Simulation summary

crystal, space group, system, theory, remark, result
Co₀.₈₁Zr₀.₁₉ metallic glass, -, -, DFT-r2SCAN, a learned potential made the glass, mass per unit volume 8.32 g/cm3
ScZrN, P-6m2, +0.75% biaxial strain in the (11-20) plane, r2SCAN+SOC, -, electronic density of states near the Fermi level (within about 0.2 eV) 0.337 states/eV per atom; total energy per atom referenced to zero strain 1.508 meV/atom; average in-plane stress (tensile positive) 2.005 GPa
rhombohedral diantimony triselenide, -, CB electrons, r2SCAN+SOC, "The undoped crystal's own electrons and holes change the coefficient by 10 μV/K or more up to 10¹⁸ per cm³ at 300 K, up to 10¹⁹ at 600 K and up to 10¹⁹ at 900 K, and the second set's often at heavier doping and lower temperature too. Those values, of which some even have their sign reversed, hang on the gap, and on giving electrons and holes the same relaxation time. r2SCAN usually makes a gap too narrow. HSE06 gives these bands a gap of 0.19 eV", Seebeck coefficient α for a doping density of 1e+18/cm³ at room temperature -186 μV K⁻¹; Seebeck coefficient α for a doping density of 1e+19/cm³ at room temperature -95 μV K⁻¹; Seebeck coefficient α for a doping density of 1e+20/cm³ at room temperature -55 μV K⁻¹
ordered V₂In₀.₅Al₀.₅, #123, -, r2SCAN+SOC, -, MAE density 0.18 MJ/m³; magneto-crystalline anisotropy energy E_MCA 0.026 meV per magnetic atom
MgAu₂O₄, #88, -, DFT-r2SCAN, -, ΔHf -0.97 eV per atom
ordered Mg₁.₅Zn₀.₅Au, #123, -, DFT-r2SCAN, -, density of states at the Fermi energy 0.27 per eV per atom
ZrZn₂/gallium nitride (0001̄) contact, -, -, r2SCAN with HSE06 band edges, this method failed its lab check, Schottky barrier Φn 0.57 eV; Schottky barrier Φp 2.58 eV
"sodium(100) on bismuth indate (110), coincidence cell 2", -, -, r2SCAN+rVV10, -, shortest interatomic distance across the interface 2.20 Å; interfacial dipole -1.30 eV
Zr₃Tc₂Cu, #123, -, DFT-r2SCAN, -, Zr 4d PDOS at EF (states/eV/Zr atom) 0.80; Tc 4d PDOS at EF (states/eV/Tc atom) 0.42; Cu 3d PDOS at EF (states/eV/Cu atom) 0.26
K2RuO2Cl4, I4/mmm, -, DFT-PBEsol, -, calculated bandgap 1.42 eV
Ca₂Cu₃Ga, #194, -, DFT-r2SCAN, -, ε2^inter(3 eV) 8.6; ε2^inter(5 eV) 5.0
Zr₅RuRh₂, #55, -, DFT-r2SCAN, -, distance between the nearest zirconium and rhodium atoms 2.79 Å; distance between the nearest zirconium and ruthenium atoms 2.80 Å
Ag₂CdSiTe₄, #121, "temperature: 600, bands: hse06, carriers: electrons, doping: 19", r2SCAN's bands fitted to HSE06's (with spin-orbit coupling), -, "electronic band gap used (HSE06 hybrid functional, spin-orbit effects included) 0.90 eV"
Sr₂MgAs₂, #36, -, DFT-r2SCAN, signs depend on the cell's orientation, NLO coefficient d32 -7.01 pm/V; NLO coefficient d33 -4.69 pm/V; NLO coefficient d31 0.09 pm/V
SiPtGe, #62, -, PET-OMat-S (machine-learned potential), doubtful: it relaxed to a cell whose proportions differ from the given one's by over 8%, ΔHf -0.30 eV per atom
MoNi5Pt6, Immm, -, DFT-r2SCAN, -, free-carrier plasma frequency 3.38 eV; √⟨v_F²⟩ 2.86 ×10⁵ m/s; ρλ 14.2 ×10⁻¹⁶ Ω m²; min. plasma freq. 2.79 eV; maximum Drude plasma frequency 3.73 eV; ρλ product along the best axis 11.8 ×10⁻¹⁶ Ω m²